Simulation summary

Formula, Symmetry, Theory, Remark, Result
ScIn3O6, "R3, no. 146", GGA-PBE, -, "unit-cell volume (hexagonal axes, Z = 3) 388.7 Å³"
rubidium chloride, "Pm-3m, no. 221", r²SCAN, -, unit-cell volume (2 atoms) 60.76 Å³; volume per atom 30.38 Å³
neodymium orthochromite, "Pnma, no. 62", HSE, -, unit-cell volume 229.0 Å³; number of formula units Z 4
NbAgIrCu, "Pmmm, no. 47", r²SCAN, -, unit-cell volume (4 atoms) 61.52 Å³
Cu2GeO4, "I41/a, no. 88", r²SCAN+U+rVV10, -, unit-cell volume (28 atoms) 323.1 Å³
iron monosulfide, "P63/mmc, no. 194", GGA-PBE, -, unit-cell volume (Z = 2) 49.04 Å³
YBiRu2O7, "Imma, no. 74", r²SCAN, -, unit-cell volume 538.1 Å³; number of formula units Z 4
Cu2ZnTiTe4, P-42m, r²SCAN, -, unit-cell volume 218.5 Å³; number of formula units Z 1; volume per atom 27.31 Å³
CdZnSe2, "P3m1, no. 156", GGA-PBE, -, unit-cell volume 106.6 Å³; number of formula units Z 1
Ti2PdAu, "Fm-3m, no. 225", PET-OMat-S (machine-learned potential), -, unit-cell volume (Z = 4) 267.6 Å³; volume per atom 16.72 Å³
Ni2AuCd, "P4/mmm, no. 123", HSE12s, -, unit-cell volume 57.06 Å³; number of formula units Z 1
CdSnCu2O4, "Imm2, no. 44", GGA-PBEsol, not the ground state, unit-cell volume (16 atoms) 246.1 Å³